Simulation summary

r²SCAN gives AcBr2I (Cmcm) a volume of the conventional unit cell (Z = 4) of 558.4 Å³. vdW-DF3-opt2 gives Bi2Se3 (P321) a volume of the conventional unit cell of 2117 Å³, a number of formula units Z of 14 and a volume per atom of 30.24 Å³. r2SCAN+rVV10 gives InRbTe2 (R-3m) a unit cell volume (hexagonal axes, 12 atoms) of 421.8 Å³. r²SCAN predicts that hcp Tc has a volume of the conventional unit cell (2 atoms) of 28.35 Å³. r²SCAN predicts that CdBaPF (P4/nmm) has a volume of the conventional unit cell (Z = 2) of 180.0 Å³ and a volume per atom of 22.50 Å³. WC predicts that NaCs2AsBr6 (Fm-3m) has a unit-cell volume (Z = 4) of 1305 Å³. GGA-PBEsol gives SnTlCaNa (F-43m) a cell volume (16 atoms) of 429.9 Å³ and a volume per atom of 26.87 Å³. r2SCAN+U predicts that PdNiRb2F6 (I4/mmm) has a conventional cell volume (Z = 2) of 308.4 Å³. HSE predicts that ordered AgInSe0.5S1.5 (C2) has a unit cell volume (16 atoms) of 410.0 Å³. GGA-PBEsol gives InNbHfC (P-3m1) a unit cell volume of 130.5 Å³ and a number of formula units Z of 2. r²SCAN predicts that AlPdSrBa (P3m1) has a unit cell volume of 152.1 Å³ and a number of atoms in the cell of 4. r2SCAN+D3(BJ) gives In2CuAuS4 (I-4) a volume of the unit cell (16 atoms) of 356.3 Å³. GGA-PBEsol gives Mn2RbAsSe (I-4m2) (remark: not the ground state) a volume of the unit cell (10 atoms) of 270.2 Å³. r2SCAN+rVV10 predicts that K2HgSnS4 (I-42m) has a cell volume V of 401.6 Å³ and a number of formula units Z of 2. r²SCAN predicts that MgGeAs2 (P3m1) has a cell volume V (4 atoms) of 100.7 Å³ and a volume per atom of 25.18 Å³. r²SCAN predicts that SrZrSeO6 (P312) has a unit-cell volume (Z = 1) of 126.1 Å³.